First-principles data

With PBEsol, we obtain for Sm2Ti2O5S2 (space group I4/mmm) a cell volume V (22 atoms) of 328.4 Å³. Calculations on Tl3As2Cl9 (space group P-3m1) with r2SCAN+rVV10 yield a cell volume V of 373.4 Å³ and a number of atoms in the cell of 14. With r²SCAN, we obtain for Zr3TaV8 (space group R3m) a cell volume V (hexagonal axes, 36 atoms) of 591.1 Å³. With PBEsol, we obtain for LuTa₂Ru₃ (space group P4/mmm) a cell volume V of 97.34 Å³ and a number of atoms in the cell of 6. Calculations on Cu₂SbBi (space group P-6m2) with PBE yield a cell volume V of 83.62 Å³ and a number of formula units Z of 1. Calculations on KYBiTaO₆ (space group P4mm) with PBE yield a cell volume V of 174.1 Å³, a number of atoms in the cell of 10 and a volume per atom of 17.41 Å³. Calculations on LiCrGe₂O₆ (space group C2/c) with rigid-ion Morse (force field) yield a cell volume V (40 atoms) of 462.9 Å³. With r2SCAN+rVV10, we obtain for MgFeO₂(OH) (space group P-3m1) a cell volume V (12 atoms) of 117.0 Å³.